| crystal | symmetry | system | functional | result |
|---|---|---|---|---|
| Cd6SeS3Te2 | C2 | +3.6% shear strain between [100] and [010] | CAM-B3LYP | calculated bandgap 4.06 eV |
| Y4CoGa12 | Im-3m | - | r2SCAN meta-GGA | plasma frequency 3.73 eV; rms Fermi velocity ⟨v_F²⟩^(1/2) 6.37 ×10⁵ m/s; resistivity–mean free path product (ρλ) 23.7 ×10⁻¹⁶ Ω m² |